Calculated properties

* orthorhombic Ba2Y(CO3)2F3 (space group Pbcn), neutral Y vacancy defect, Y-rich growth conditions: DFT (r2SCAN) formation energy without structural relaxation 17.28 eV, net moment change 1 μB
* chopinite Mg3(PO4)2 (space group P21/c), neutral Mg vacancy, site 2a at 0 0 0, Mg-rich: DFT (r2SCAN) formation energy without structural relaxation 10.10 eV, net moment change 2 μB
* delafossite AgScO2 (space group R-3m), neutral Sc vacancy, Sc-rich: DFT (r2SCAN) formation energy without structural relaxation 14.37 eV
* monoclinic Lu2Si2O7 (space group C2/m), neutral O vacancy defect, O-rich growth conditions, 2c site at fractional coordinates (0, 0, 0.5): DFT (r2SCAN) formation energy without structural relaxation 6.71 eV, net moment change 0.0 μB